{"compound": "NaBa3P", "space_group": "P63/mmc", "method": "PBEsol", "volume of the conventional unit cell [Å³]": 512.2, "number of formula units Z": 2}
{"compound": "In2AlGaP2Sb2", "space_group": "Pm", "method": "PBEsol0+SOC", "unit-cell volume [Å³]": 210.7, "number of formula units Z": 1, "volume per atom [Å³]": 26.34}
{"compound": "TiTaCd2", "space_group": "P4/mmm", "method": "PBEsol", "unit cell volume [Å³]": 72.13, "number of atoms in the cell": 4}
{"compound": "Ti6Ga2Se", "space_group": "Fm-3m", "method": "MACE-MPA-0 (machine-learned potential)", "unit cell volume (Z = 4) [Å³]": 646.0, "volume per atom [Å³]": 17.94}